{"compound": "tetragonal Fe₂RuZnN", "space_group": "P4/mmm, no. 123", "method": "r²SCAN", "magnetic moment per formula unit [μB]": 0.00}
{"compound": "α-V₃S", "method": "r²SCAN", "magnetic moment per formula unit [μB]": 0.00}
{"compound": "orthorhombic CsBa₇Hf₈N₁₆", "space_group": "Amm2, no. 38", "method": "r²SCAN", "remark": "the magnetic order is undecided", "magnetic moment per formula unit [μB]": 0.63}
{"compound": "LuNi2Al5", "space_group": "Immm", "method": "GGA-PBE", "magnetic moment per formula unit [μB]": 0.00}
{"compound": "monoclinic Fe₂CrSe₄", "space_group": "Cm, no. 8", "method": "r²SCAN", "magnetic moment per formula unit [μB]": 0.00}
{"compound": "cubic barium aluminum niobate", "space_group": "Fm3̄m, no. 225", "method": "r²SCAN", "magnetic moment per formula unit [μB]": 0.00}
{"compound": "hexagonal Pt₂B", "space_group": "P6₃/mmc, no. 194", "method": "r2SCAN+rVV10", "magnetic moment per formula unit [μB]": 0.00}
{"compound": "hexagonal Eu₂PtSi₃", "space_group": "P6/mmm, no. 191", "method": "r²SCAN", "magnetic moment per formula unit [μB]": 6.92}